Au5Sn-based alloy with site fractions of 3/20 Fe on the Au sublattice and 2/4 Zn on the Sn sublattice by r²SCAN -> relative formation volume ΔVf/V_elements -1.09 %, ΔfH -0.00289 eV/atom, decomposition energy (compound minus competing phases) 0.080 eV/atom
Nb2Co2Zn (P4/mbm) by r²SCAN -> energy above the ground-state hull 86 meV atom⁻¹, cohesive energy of the solid 4.83 eV atom⁻¹, Fermi-level density of states 0.40 per eV per atom, unrenormalized Sommerfeld coefficient γ0 4.75 mJ/(mol K²), D_calc 8.57 g/cm3
GaS (R-3m) by r2SCAN+rVV10 -> Cv (T = 50 K) 11.0 J/(mol K), Cv (T = 100 K) 24.6 J/(mol K), Cv (T = 200 K) 39.4 J/(mol K), Cv (T = 298 K) 44.6 J/(mol K), Cv (T = 600 K) 48.4 J/(mol K), Cv (T = 1000 K) 49.4 J/(mol K) [experiment: GaS (P63/mmc): heat capacity 46 J/(mol K) (298.15 K)]
Sc4BiS2 (Cmcm) by r²SCAN -> Cv (T = 50 K) 41.3 J/(mol K), Cv (T = 100 K) 94.5 J/(mol K), Cv (T = 200 K) 143.5 J/(mol K), Cv (T = 298 K) 158.9 J/(mol K), Cv (T = 600 K) 170.1 J/(mol K), Cv (T = 1000 K) 172.9 J/(mol K)
YFeSi (P4/nmm) by PBEsol+DMFT at 600 K with a fixed double counting -> percentage of magnetic-ion-derived states at the poorer edge of the DMFT gap Eg, reported as 0 if Eg is zero or set by a wide band 0.00 %, electronic heat capacity coefficient by DMFT 30.3 mJ/(mol K²)
ZrTiSe4 (P2/m), -3% biaxial strain in the (001) plane, other dimensions held by PBEsol+DMFT -> Sommerfeld coefficient γ 1.992 mJ/(mol K²)
Pd4PtAg4 (I4/mmm), -1% uniaxial strain along [001] by PBEsol+DMFT -> Sommerfeld coefficient γ 9.720 mJ/(mol K²)
NbMoCo3Al3 (Pmm2) by PBEsol+DMFT -> Sommerfeld coefficient γ 50.912 mJ/(mol K²)
SrMg2Au3 (Cmcm) by r²SCAN -> energy above the ground-state hull 60 meV atom⁻¹, cohesive energy of the solid 3.21 eV atom⁻¹, Fermi-level density of states 0.40 per eV per atom, unrenormalized Sommerfeld coefficient γ0 5.64 mJ/(mol K²), D_calc 8.83 g/cm3, formation enthalpy with spin-orbit coupling -0.631 eV atom⁻¹
Ti3V3C2N4 (P3m1) by PBEsol+DMFT -> Sommerfeld coefficient γ 23.87 mJ/(mol K²)
K4PbO4 (P-1) by r²SCAN -> phonon contribution to the entropy (T = 50 K) 36.0 J/(mol K), phonon contribution to the entropy (T = 100 K) 103.5 J/(mol K), phonon contribution to the entropy (T = 200 K) 213.3 J/(mol K), phonon contribution to the entropy (T = 298 K) 289.8 J/(mol K), phonon contribution to the entropy (T = 600 K) 437.4 J/(mol K), phonon contribution to the entropy (T = 1000 K) 549.9 J/(mol K)
LiCoC4O4 (P-43m) by r²SCAN -> phonon contribution to the entropy (T = 50 K) 57 J/(mol K), phonon contribution to the entropy (T = 100 K) 111 J/(mol K), phonon contribution to the entropy (T = 200 K) 189 J/(mol K), phonon contribution to the entropy (T = 298 K) 250 J/(mol K), phonon contribution to the entropy (T = 600 K) 383 J/(mol K), phonon contribution to the entropy (T = 1000 K) 495 J/(mol K)
Co2Cu2Ni (P-1), P-1 order with 61% unlike pairs by PBEsol+DMFT -> Sommerfeld coefficient γ 93.50 mJ/(mol K²)
Ra2BiIrO6 (Fm-3m) by r²SCAN -> energy above the ground-state hull 16 meV atom⁻¹, cohesive energy of the solid 4.79 eV atom⁻¹, Fermi-level density of states 0.35 per eV per atom, unrenormalized Sommerfeld coefficient γ0 8.2 mJ/(mol K²), D_calc 10 g/cm3, formation enthalpy with spin-orbit coupling -1.812 eV atom⁻¹
AlBP2 (Cm) by PET-OMAD-S (machine-learned potential) -> orientation-averaged linear thermal expansion coefficient αL(300 K) 3.755 ×10⁻⁶ K⁻¹, Grüneisen coefficient at a temperature of 300 K 0.622, heat capacity at 300 K under constant pressure 74.28 J/(mol K), third-law entropy at 298.15 K 66.88 J/(mol K)
Sc12Ti3Fe5Ni3Be (R3m), double counting: fixed, bands: pbesol, kelvin: 600 by PBEsol+DMFT at 600 K with a fixed double counting -> percentage of magnetic-ion-derived states at the poorer edge of the DMFT gap Eg, reported as 0 if Eg is zero or set by a wide band 0.00 %, electronic heat capacity coefficient by DMFT 79 mJ/(mol K²)